YNdBr$_5$ in P2$_1$/m; r2SCAN+rVV10; density-of-states mass of conduction electrons: 1.9 m_0; electron effective density of states (Nc) at 300 K: 6.6e+19 cm^-3; energy difference from the first conduction band to the next with the same spin: 0.01 eV; hole effective mass m$_p$*: 5.3 m_0; m$_{dh}$*: 7.9 m_0; effective valence band density of states (300 K): 5.6e+20 cm^-3
Lu$_2$GeO$_5$ in P2$_1$/c, 600 K; DFT (r2SCAN); lattice contribution to the thermal conductivity along a within one grain of size 100 nm: 1.3 W/(m K); lattice thermal conductivity along the b axis within a single 100 nm grain: 1.8 W/(m K); lattice thermal conductivity along the c axis within a single 100 nm grain: 1.5 W/(m K)
Sn$_3$Ni$_5$ in C2/c; DFT (r2SCAN); plasma frequency: 3.66 eV; square root of the mean-square Fermi velocity: 3.47 ×10⁵ m/s; ρλ: 13.9 ×10⁻¹⁶ Ω m²; smallest principal plasma frequency: 3.16 eV; ω$_p$,max: 3.92 eV; resistivity × MFP along the best axis: 12.7 ×10⁻¹⁶ Ω m²
Ga$_3$V$_4$Hf$_2$C$_3$ in C2/c; DFT (r2SCAN); average net Bader charge per Hf atom: 1.66 e; average net Bader charge per V atom: 1.19 e; average net Bader charge per Ga atom: -0.79 e; average net Bader charge per C atom: -1.90 e
Pd$_4$La$_2$GeSb$_3$ in P$\bar{4}$m2; DFT (r2SCAN); Ge 4s orbital occupancy per atom: 1.6; barycentre of the filled part of the Ge 4s band referenced to the Fermi energy: -8.28 eV; Ge 4p orbital occupancy per atom: 2.7; barycentre of the filled part of the Ge 4p band referenced to the Fermi energy: -3.20 eV; Sb 5s orbital occupancy per atom: 1.5; barycentre of the filled part of the Sb 5s band referenced to the Fermi energy: -9.99 eV
CaSrSb in I4/mmm; r2SCAN+rVV10; V/N: 34 Å³ per atom
Sr6As3N in P21/c; r2SCAN+rVV10; C11: 64.1 GPa; C12: 33.5 GPa; C13: 27.7 GPa; C22: 80.5 GPa; C23: 26.4 GPa; C33: 66.1 GPa
Ru$_2$P$_2$SeS in P2$_1$; OFR2 (remark: doubtful: it includes the strain energy of another functional's geometry); energy relative to the P$\bar{1}$ ordering with 36% unlike pairs: 3.108 meV per atom
a-HfO$_2$/crystalline MoAlN$_2$ interface, with 7 O/nm² at the interface; DFT (r2SCAN) (remark: a learned potential made the glass); separated-electrode WF: 5.082 eV
Al$_2$In$_2$P$_3$As in P3m1, neutral vacancy on the In sublattice (VIn) (site 2 of 2), 32-site supercell; r2SCAN+D4; highest spin moment of any atom: 0.450 μ_B
stannite SnCu$_2$MgSe$_4$, neutral vacancy on the Se sublattice (VSe), 32-atom supercell, elemental reference states; MACE-MPA-0 (machine-learned potential); E$_f$: 1.4 eV
BeSe in P42/mnm, +2% uniaxial strain along [001], other dimensions held; PET-MAD-S 1.6 (machine-learned potential); wavenumber of the lowest-lying optical phonon at the Brillouin zone centre (negative if imaginary): 51.48 cm-1
ZrHf$_2$Ca$_3$N$_6$ in C2/m; hybrid DFT (HSE06); computed E$_g$ (direct): 2.26 eV; computed E$_g$^SOC: 1.39 eV; computed SOC-corrected minimum direct gap: 2.17 eV
NiSb$_7$Te$_6$ in Cm, pair in the far arrangement; SOGGA; computed ε(lowest unoccupied) − ε(highest occupied): 0.000 eV
C2/m Ni3Sn4(100) on Im-3m Nb(100); r2SCAN+rVV10; ideal work of separation: 4.02 J m⁻²; minimum distance across the interface d$_{min}$: 2.42 Å; contact potential difference Φ(Ni$_3$Sn$_4$) − Φ(Nb): 0.58 eV
ZrSe$_2$ (zirconium diselenide) in P2$_1$/m; DFT (r2SCAN); K/μ: 2.09; speed of sound (longitudinal): 4.32 km s⁻¹; transverse speed of sound: 2.33 km s⁻¹; Debye-averaged speed of sound: 2.60 km s⁻¹; characteristic Debye temperature Θ: 270 K; κ$_{min}$: 0.61 W/(m K)
chalcopyrite AlGaAs$_2$; DFT (PBEsol); ΔE$_f$: -0.4 eV atom⁻¹
AgAs2O6 in C2/c; DFT (r2SCAN); magnetization M: 0.0 Bohr magnetons per atom
Tl$_2$KCl$_4$ in C2/m; r2SCAN+rVV10; average net Bader charge per K atom: 0.86 e; average net Bader charge per Tl atom: 0.90 e; average net Bader charge per Cl atom: -0.67 e
NbKOBr$_2$Cl$_2$ in C2; r2SCAN+rVV10; hole effective mass along the b axis: 0.86 m_0; hole effective mass at 25° from [101]: 2.0 m_0
Sn$_4$HfS$_3$Se$_7$ in P3m1; rVV10; wavenumber of the lowest-lying optical phonon at the Brillouin zone centre (negative if imaginary): 13.11 cm-1
In$_4$Ni$_2$MgSr in Amm2; DFT (r2SCAN); unscreened Drude plasma energy: 4.44 eV; minimum Drude plasma frequency over polarization directions: 3.84 eV; ħω of the lowest plasmon: 11.97 eV; Q$_{LSP}$ (−ε′/ε″) at 633 nm: 0.09; solar absorptance of an opaque sample: 38 %; visible light transmittance of a 10 nm film: 23 %
BeSrKCl$_5$ in C2/c; r2SCAN+rVV10; K-site V$_{zz}$: -2.45 ×10²¹ V/m²; asymmetry parameter η of the K EFG tensor: 0.89; unsigned quadrupole coupling constant (QCC) of K: 3.57 MHz; highest-frequency K NQR line: 2.01 MHz; Sr-site V$_{zz}$: -7.29 ×10²¹ V/m²; asymmetry parameter η of the Sr EFG tensor: 0.42
In$_4$SiS$_4$ in Cc, -2% uniaxial strain parallel to [010]; hybrid DFT (HSE06); computed E$_g$^dir: 0.946 eV
Ga$_2$Co$_3$Er(0001) surface in P6/mmm; DFT (r2SCAN); surface energy γ: 1.8 J m⁻²
rock salt germanium selenide in Fm$\bar{3}$m; DFT (r2SCAN); average atomic basin volume of germanium from Bader analysis: 18.0 Å^3; average atomic basin volume of selenium from Bader analysis: 26.3 Å^3
Cu2AlBS4 in I-4, B on Al's site, in the growth that favours it most; r2SCAN with HSE06 band edges; formation energy (E$_F$ = E$_g$/2): 0.40 eV
Gd$_3$La$_5$O$_{12}$ in P1; DFT (r2SCAN); ΔE$_f$: -3.7 eV atom⁻¹
MgNb4Rh5 in P4/mmm; DFT (r2SCAN); reflectance at 450 nm: 57 %; reflectance at 550 nm: 63 %; reflectance at 633 nm: 62 %; reflectance at 650 nm: 61 %
anti-ThCr2Si2-type La$_2$BiO$_2$(101)/antiperovskite potassium auride oxide (110) junction; r2SCAN+rVV10; minimum distance across the interface d$_{min}$: 2.20 Å; dipole-induced potential shift at the interface: 2.35 eV
WMgRa$_2$O$_6$ in Fm$\bar{3}$m; DFT (r2SCAN); density-of-states mass of conduction electrons: 2.7 m_0; electron effective density of states (Nc) at 300 K: 1.1e+20 cm^-3; E$_{CB2}$ − E$_{CB1}$: 0.78 eV; hole effective mass m$_p$*: 2.9 m_0; m$_{dh}$*: 13 m_0; effective valence band density of states (300 K): 1.2e+21 cm^-3
VTi$_5$C$_3$ in C2/m; DFT (r2SCAN); B$_0$: 203 GPa